According to PBE, RuLaSr2O6 (R-3) (remark: other calculations of this phase find no net moment) has a net magnetic moment per formula unit of 3.0 μB. According to HSE06, VTiO2 (P63/mmc) has a net magnetic moment per formula unit of 0.00 μB. According to r²SCAN, MgCu2SiSe3S (Pmn21) has a net magnetic moment per formula unit of 0.00 μB. At the WC level, Ni3PdCo2Mn2 (Pmm2) (remark: another spin order may be lower) shows a net magnetic moment per formula unit of 10.21 μB. According to r²SCAN, CdKAs (Pnma) has a net magnetic moment per formula unit of 0.00 μB. According to PBE, Sn3CoFe2Sc3 (P-62m) (remark: another spin order may be lower) has a net magnetic moment per formula unit of 2.93 μB. At the PBEsol level, RhSr2O4 (I4/mmm) shows a net magnetic moment per formula unit of 0.99 μB. At the r2SCAN+U level, VAuF7 (Cm) shows a net magnetic moment per formula unit of 0.00 μB. According to r²SCAN, ZnCoSc4 (C2/c) has a net magnetic moment per formula unit of 0.00 μB. According to r2SCAN+rVV10, SrFrSb (P-6m2) has a net magnetic moment per formula unit of 0.00 μB. At the r²SCAN level, TaVGe (P4/nmm) shows a net magnetic moment per formula unit of 0.00 μB. At the PBEsol level, NiCoCaAs2 (I-4m2) shows a net magnetic moment per formula unit of 0.85 μB. At the r²SCAN level, GdLaSiO5 (P21/c) shows a net magnetic moment per formula unit of 0.00 μB. According to r²SCAN, IrCd3O6 (R-3c) has a net magnetic moment per formula unit of 0.00 μB. At the vdW-DF-cx level, FeMnSe2 (P-4m2) (remark: other calculations of this phase find no net moment) shows a net magnetic moment per formula unit of 3.01 μB. At the r2SCAN+U+rVV10 level, VMgBr4 (P2/m) shows a net magnetic moment per formula unit of 0.00 μB. According to r²SCAN, BiRhDyLi (F-43m) (remark: 4f moments left out) has a net magnetic moment per formula unit of 0.00 μB. At the LDA level, CoFeMn2 (P4/mmm) (remark: other calculations of this phase find no net moment) shows a net magnetic moment per formula unit of 6.85 μB. According to HSE06, FeNiMn2O6 (R3) (remark: not the ground state) has a net magnetic moment per formula unit of 12.0 μB. At the r2SCAN+rVV10 level, LaCa2N2 (P63/mmc) shows a net magnetic moment per formula unit of 0.00 μB. According to WC, InTi3O6 (R3) (remark: another spin order may be lower) has a net magnetic moment per formula unit of 2.71 μB. At the r2SCAN+rVV10 level, BiTi2 (I4/mmm) (remark: the magnetic order is undecided) shows a net magnetic moment per formula unit of 0.00 μB. At the r²SCAN level, Ru6Si (P21/m) shows a net magnetic moment per formula unit of 0.00 μB. At the PBE level, Gd7O3N5 (Cm) shows a net magnetic moment per formula unit of 7.00 μB.